First-principles data

| crystal | symmetry | theory | hull distance [meV per atom] | cohesive energy per atom [eV/atom] | DOS at the Fermi level [per eV per atom] | bare linear specific-heat coefficient γb [mJ/(mol K²)] | volumetric mass density [g cm⁻³] |
|---|---|---|---|---|---|---|---|
| CaCuGa6 | P4/mmm | r2SCAN | 0.0 | 3.18 | 0.22 | 4.08 | 5.93 |